Computed values

hexachlorobenzene (C6Cl6), (100) biaxial strain, ε = -0.5% by r²SCAN+D3(BJ) -> direction-averaged hole mass mh (harmonic mean) 3.166 m_0, strain energy 0.108 meV per atom, average in-plane stress (σxx + σyy)/2 (tensile > 0) -0.113 GPa
Sc4In3N7 (I4/mmm) by PBEsol -> direction-averaged hole mass mh (harmonic mean) 0.485 m_0, median photon energy of the optical transitions 4.775 eV
Zn8S5Se2Te (P3m1) by TASK -> direction-averaged hole mass mh (harmonic mean) 0.348 m_0, median photon energy of the optical transitions 7.293 eV
3R-AgAlO2, +1.5% uniaxial strain parallel to [11-20] by r²SCAN (remark: doubtful) -> direction-averaged hole mass mh (harmonic mean) 1.154 m_0
BeAg2TiO4 (I-42m) by PBEsol (remark: doubtful) -> direction-averaged hole mass mh (harmonic mean) 2.016 m_0
Li2SiS3 (Cc) by TASK (remark: doubtful) -> direction-averaged hole mass mh (harmonic mean) 2.340 m_0
CO2-III, pressurized to 2 GPa by LMBJ -> direction-averaged hole mass mh (harmonic mean) 3.443 m_0
Ca2CrNbO6 (C2/m) by PBEsol (remark: doubtful) -> direction-averaged hole mass mh (harmonic mean) 3.160 m_0
TiSi3C4 (Amm2) by MN15-L (remark: doubtful) -> direction-averaged hole mass mh (harmonic mean) 2.070 m_0
RbKCdO2 (I4mm), +3% equibiaxial strain in (001), other strain components zero by PBEsol+D3(BJ) -> direction-averaged hole mass mh (harmonic mean) 1.962 m_0, strain energy 7.401 meV per atom, average in-plane stress (σxx + σyy)/2 (tensile > 0) 1.737 GPa
Pb4Br4ICl3 (Cm) by rVV10 (remark: doubtful) -> direction-averaged hole mass mh (harmonic mean) 1.804 m_0
Ge2SeTe (Pm) by mTASK -> direction-averaged hole mass mh (harmonic mean) 0.290 m_0
CsMgIrCl6 (P312) by HSE06 (remark: doubtful) -> direction-averaged hole mass mh (harmonic mean) 3.183 m_0